Simulation summary

PBEsol predicts that the neutral point defect v_F (site 1 of 2) in cesium silver fluoride CsAgF3 (Cmmm, no. 65) (30-atom cell, from the pure elements) has a defect formation enthalpy ΔH_f of 2.08 eV.
OFR2 gives a neutral As vacancy in HfNi2As2 (P-3m1) (30-atom cell, from the pure elements) (remark: doubtful: it includes the strain energy of another functional's geometry) a defect formation enthalpy ΔH_f of 3.07 eV.
r²SCAN gives the neutral point defect v_Yb in ytterbium cadmium antimonide YbCd2Sb2 (P-3m1, no. 164) (30-atom cell, from the pure elements) a defect formation enthalpy ΔH_f of 3.61 eV.
r²SCAN predicts that the neutral point defect v_Na (site 1 of 2) in sodium manganese zirconium selenide Na2MnZrSe4 (P2/m, no. 10) (32-atom cell, from the pure elements) (remark: not the ground state) has a defect formation enthalpy ΔH_f of 2.21 eV.
optPBE-vdW predicts that the neutral point defect S_C in disodium trithiocarbonate (C2/c, no. 15) (36-atom cell, from the pure elements) (remark: doubtful: it includes the strain energy of another functional's geometry) has a defect formation enthalpy ΔH_f of -0.09 eV.
r²SCAN predicts that the neutral point defect Sb_In (site 3 of 5) in ordered InP0.4Sb0.6 (Cm, no. 8) (40-atom cell, from the pure elements) has a defect formation enthalpy ΔH_f of 1.65 eV.
PBEsol predicts that the neutral point defect v_Sr in strontium ruthenium cobalt silicide Sr2RuCoSi2 (P-4m2, no. 115) (24-atom cell, from the pure elements) has a defect formation enthalpy ΔH_f of 2.37 eV.
r²SCAN predicts that the neutral point defect v_Cr in intermetallic ScWCr4 (F-43m, no. 216) (24-atom cell, from the pure elements) has a defect formation enthalpy ΔH_f of 3.05 eV.
r²SCAN predicts that a neutral Ag vacancy in Zr5AgPb3 (P63/mcm) (Ag-rich) has a defect formation enthalpy ΔH_f of 0.45 eV.
r²SCAN+D3(BJ) predicts that the neutral point defect Te_As (site 1 of 3) in Sc6As5Te (C2/m, no. 12) (36-atom cell, from the pure elements) has a defect formation enthalpy ΔH_f of 0.62 eV.
HSE06 gives a neutral Ti vacancy in Mg2HfTiN4 (P2/m) (32-atom cell, from the pure elements) (remark: doubtful: it includes the strain energy of another functional's geometry) a defect formation enthalpy ΔH_f of 12.00 eV.
PBEsol predicts that the neutral point defect O_i in double perovskite Sr2CoNbO6 (Fm-3m, no. 225) (40-atom cell, from the pure elements) has a defect formation enthalpy ΔH_f of 1.80 eV.
HSE06 gives the neutral point defect v_In in indium gallium aluminum phosphide InGaAl2P4 (P2221, no. 17) (32-atom cell, from the pure elements) (remark: doubtful: it includes the strain energy of another functional's geometry) a defect formation enthalpy ΔH_f of 5.06 eV.
r²SCAN+D3(BJ) gives the neutral point defect O_i in ordered CaMg1.5Zn0.5 (R-3m, no. 166) (24-atom cell, from the pure elements) (remark: doubtful) a defect formation enthalpy ΔH_f of -4.96 eV.
PBEsol predicts that the neutral point defect Cu_Sc in intermetallic YSc2Cu (Cmcm, no. 63) (32-atom cell, from the pure elements) has a defect formation enthalpy ΔH_f of 0.42 eV.
r²SCAN gives the neutral point defect v_Fe in intermetallic MnFe3 (P4/mmm, no. 123) (Fe-rich) a defect formation enthalpy ΔH_f of 1.57 eV.